Computed values

Na<sub>3</sub>MoO<sub>3</sub>F<sub>3</sub> (space group R3, no. 146)
functional: r²SCAN
unit cell volume (hexagonal axes, Z = 3): 393.6 Å³